Simulation summary

Compound & Symmetry & Functional & Result \\
\hline
RuSrH₈ & No. 11 & r²SCAN+rVV10 & cell volume V (Z = 2) 177.0 Å³ \\
PbFCl-type CaFCl & - & SCAN & unit cell volume 102.2 Å³; number of formula units Z 2 \\
Zr₃TiC₂Sn₂ & No. 156 & WC & unit-cell volume (8 atoms) 136.0 Å³; volume per atom 16.99 Å³ \\
tetragonal zirconium trialuminide & - & PBE & volume of the conventional unit cell 279.4 Å³; number of formula units Z 4; volume per atom 17.46 Å³ \\
CdO & Fm-3m & LDA & cell volume (8 atoms) 99.34 Å³ \\
chromium oxide hydroxide & No. 198 & r²SCAN+rVV10 & cell volume V 118.4 Å³; number of atoms in the cell 16; volume per atom 7.400 Å³ \\
In₃Ni₂ & No. 164 & PBEsol & cell volume V (5 atoms) 86.67 Å³; volume per atom 17.33 Å³ \\
CaMnSnO4 & Imma & r²SCAN+U & unit-cell volume (Z = 4) 383.3 Å³ \\
Ta₂W₂SSe₇ & No. 156 & LDA & unit cell volume (12 atoms) 237.4 Å³; volume per atom 19.78 Å³ \\
TiNbSr₂O₆ & No. 123 & PBEsol & cell volume (Z = 1) 124.1 Å³ \\
Li5NCl2 & R-3m & r²SCAN & unit cell volume (hexagonal axes) 324.6 Å³; number of formula units Z 3 \\
L12 Pt3Mn & Pm-3m & SevenNet-0 (machine-learned potential) & unit cell volume 60.89 Å³; number of formula units Z 1 \\
TaScFeO₅ & No. 36 & r²SCAN+U & unit-cell volume (32 atoms) 411.5 Å³ \\
GaCsSe₂-mC16 & - & HSEsol & unit-cell volume 537.3 Å³; number of formula units Z 4 \\
W₁₁Sc₉Ge₄Si₁₂ & No. 6 & r²SCAN & unit cell volume 573.1 Å³; number of atoms in the cell 36 \\
Sc3ZrN4 & Cmmm & r²SCAN & unit-cell volume (Z = 2) 184.5 Å³; volume per atom 11.53 Å³ \\